SevenNet-l3i5 (machine-learned potential) predicts that In4AlN2Sb3 [R3m, rhombohedral] has a unit cell volume (hexagonal axes, Z = 3) of 776.4 Å³.
PBE+D3(BJ) gives AuTeI [P21/c] a conventional cell volume of 379.8 Å³, a number of atoms in the cell of 12 and a volume per atom of 31.65 Å³.